Calculated properties

With r2SCAN, we obtain for Gd4Zn5Ge6 [Cmc21] an ωp of 1.06 eV, an rms band velocity at the Fermi level of 3.40 ×10⁵ m/s, a resistivity–mean free path product (ρλ) of 162 ×10⁻¹⁶ Ω m², a lowest free-carrier plasma energy of 0.76 eV, a highest plasma frequency ωp in any direction of 1.31 eV and a ρ0λ along the best axis of 112 ×10⁻¹⁶ Ω m².

With r2SCAN, we obtain for CaSc2Te4 [Pnma] an atomic volume of 30.1 A^3/atom.

With HSE06+D3, we obtain for Sb2AsS2 [C2/m, no. 12] (biaxial ε∥ = +1.5%, (100) plane) a calculated E_gap of 0.82 eV.

Calculations on B2S3 [I213, no. 199] with HSE06 yield a calculated direct gap Eg^dir of 3.71 eV.

With the study of a defect in HSE06 (on r2SCAN's structures), we obtain for a missing N atom (v_N) in Al14Si3N18 [P3m1, no. 156] a donor ionisation energy EC − ED calculated with HSE06 of 1.55 eV, an acceptor transition level of the defect above the valence band maximum (HSE06) of 3.43 eV and a HSE06 energy separation between the deepest anion vacancy level and the nearer band edge of 1.55 eV.

Calculations on C18H12N2O2 [P-1, no. 2] with r2SCAN+rVV10 yield a distance to the convex hull of 305 meV per atom, an atomisation energy per atom of 5.35 eV per atom and a density of 1.50 g/cm³.

Calculations on ScHf5 [Cm, no. 8] (under 1 GPa) with HSE06 yield a calculated E_gap of 0.00 eV.

Calculations on Ti4PdAl [P4/mmm, no. 123] with r2SCAN yield a titanium 3d occupation number per atom of 2.9, a normalized first moment of the occupied Ti 3d projected density of states about EF of -1.51 eV, a palladium 4d occupation number per atom of 9.2, a normalized first moment of the occupied Pd 4d projected density of states about EF of -4.04 eV, an aluminum 3p occupation number per atom of 2.5 and a normalized first moment of the occupied Al 3p projected density of states about EF of -2.89 eV.